When Cd2P2Se6 (rhombohedral, R-3) is measured, the density is 5.03 g/cm³ (experimental). At the r²SCAN+rVV10 level, Cd2P2Se6 (space group C2/m) shows an energy above hull of 0.0 meV/atom, a cohesive energy of 3.01 eV/atom and a density of 5.01 g/cm³.
According to hybrid DFT (HSE06), Cu3(TeO3)Cl3 (space group P-1) has a theoretical band gap of 1.76 eV.
At the DFT (r2SCAN) level, the LiBa3Ru2O9 (010) surface (space group Cmcm) (Ba-terminated, with half a plane of Li2O2 and 4 O beneath, from the bulk band edges) shows a surface electron affinity of 3.71 eV.
According to DFT (r2SCAN), ZnSn2O5 (space group Cmcm) has an electronic permittivity of 3.86, an ionic permittivity of 9.04, a refractive index of 1.96, a birefringence of 0.047, a reflectance below the gap of 0.106 and an electronic polarisability of 12.2 Å³ per formula unit.
According to DFT (r2SCAN), Mn5Co6Si (space group Immm) has a density of 8.06 g/cm³, an energy above competing phases of 49 meV/atom, a cohesive energy of 4.34 eV/atom and a states at Fermi level of 0.49 per eV per atom.
At the DFT (r2SCAN) level, ZnRhF7 (space group Imma) shows an elastic constant (C44) of 15.4 GPa, an elastic constant (C55) of 15.3 GPa and an elastic constant (C66) of 24.7 GPa.
At the r²SCAN+rVV10 level, Cs2Au2ThSe4 (space group C2/m) shows a field gradient Vzz (Cs) of -5.48 ×10²¹ V/m², a field gradient's asymmetry (Cs) of 0.15, a quadrupole coupling size (Cs) of 0.454 MHz, a highest NQR line (Cs) of 0.097 MHz, a field gradient Vzz (Th) of 17.4 ×10²¹ V/m² and a field gradient's asymmetry (Th) of 0.21.
At the HSE06 + SOC level, n-type carriers in ordered Mg0.5Zn0.5Se (space group P3m1) shows a highest power factor over relaxation time (with a coefficient of at least 100 microvolt per K, 600 K) of 4.2 ×10¹⁰ W/(m K² s).
According to DFT (r2SCAN), YCoB2 (space group Pnma) has an electron density of states mass of 3.8 m_e, an effective density of conduction states at 300 K of 1.9e+20 per cm³, a distance to the next conduction band of its spin of 0.21 eV, a hole mass of 1.2 m_e, a hole density of states mass of 2.0 m_e and an effective density of valence states at 300 K of 7.2e+19 per cm³.
According to DFT-PBEsol, ZrPdAuZn (space group F-43m) has a Poisson's ratio (Hill average) of 0.457, a longitudinal speed of sound in a polycrystal of 3.899 km/s, a transverse speed of sound in a polycrystal of 1.096 km/s and an elastic Debye temperature of 145.6 K.
At the r²SCAN+rVV10 level, C20H18I4N4O2 (space group P-1) shows a mean Bader charge (C) of 0.26 e, a mean Bader charge (H) of 0.10 e, a mean Bader charge (O) of -1.26 e, a mean Bader charge (N) of -1.33 e and a mean Bader charge (I) of 0.23 e.
At the r²SCAN+rVV10 level, Ag5Si2Te7 (space group C2) shows a nearest neighbours (Si–Te) of 2.51 Å and a nearest neighbours (Ag–Te) of 2.73 Å.
At the r²SCAN+rVV10 level, FrTmHgSe3 (space group Cmcm) shows an electron effective mass of 0.26 electron masses.
According to DFT (r2SCAN), LaNiSi2 (space group Cmcm) (remark: without LO-TO splitting) has a highest zone-center phonon of 359 cm⁻¹.
According to hybrid DFT (HSE06), NbWSiC3 (space group P3m1) has a density of states within about 0.4 eV of the Fermi level of 0.291 states/eV per atom.
At the DFT-PBEsol level, NbV3Mo2Si2 (space group Pmm2) (+0.5% uniaxial strain along [010]) shows a density of states within about 0.2 eV of the Fermi level of 0.683 states/eV per atom, an energy relative to the unstrained cell of 0.423 meV/atom and a uniaxial stress, positive in tension of 1.825 GPa.
At the DFT (r2SCAN) level, Sr3Ni2Al7 (space group R-3m) shows an elastic constant (C11) of 115 GPa, an elastic constant (C12) of 29.3 GPa, an elastic constant (C13) of 42.2 GPa, an elastic constant (C33) of 123 GPa, an elastic constant (C44) of 46.5 GPa and an elastic constant (C14) of -2.3 GPa.
At the DFT (r2SCAN) level, Sr4Y2(Se2)(P2Se6)Se4 (space group P-1) shows a theoretical least direct gap of 1.38 eV.
According to DFT (r2SCAN), Cs2Pt(CN)4Br2 (space group C2/c) has a nearest neighbours (C–N) of 1.16 Å, a nearest neighbours (Pt–C) of 2.00 Å, a nearest neighbours (Pt–Br) of 2.51 Å and a nearest neighbours (Cs–N) of 3.15 Å.
According to DFT (r2SCAN), SrCaMgAl (space group F-43m) has an absorption of a small sphere in water (400 to 700 nm) of 24 μm²/μm³ and an absorption of a small sphere in water (700 to 1350 nm) of 8.1 μm²/μm³.
According to r²SCAN+U, AlCrV2O6 (space group R3) has a shear modulus of 94.4 GPa, a Young's modulus of 249 GPa, a Poisson ratio of 0.32, a density of 4.78 g/cm³, a hydrostatic bulk modulus of 233 GPa and a universal anisotropy index of 0.31.
According to DFT (r2SCAN), Mn2CoIn (space group Imm2) has a formation energy of -0.05 eV per atom.
According to DFT (r2SCAN), K2CdSn (space group Cmcm) has a mean phonon frequency of 85 cm-1, a Debye temperature of the mean phonon frequency of 163 K, a widest phonon gap of 20 cm-1, a zero point energy of 15.8 meV/atom and an isochoric specific heat at 298 K of 0.317 J/(g K).
According to r²SCAN + SOC, holes in LiGaSi (space group F-43m) (remark: The undoped crystal's own electrons and holes change the coefficient by 10 μV/K or more up to 10¹⁹ per cm³ at 600 K and up to 10²⁰ at 900 K, and the second set's often at heavier doping and lower temperature too. Those values hang on the gap, and on giving electrons and holes the same relaxation time. r2SCAN usually makes a gap too narrow. HSE06 gives these bands a gap of 0.54 eV) has a Seebeck coefficient at 300 K (doping 1e+18 per cm³) of 456 μV/K, a Seebeck coefficient at 300 K (doping 1e+19 per cm³) of 267 μV/K, a Seebeck coefficient at 300 K (doping 1e+20 per cm³) of 106 μV/K and a Seebeck coefficient at 300 K (doping 1e+21 per cm³) of 24 μV/K.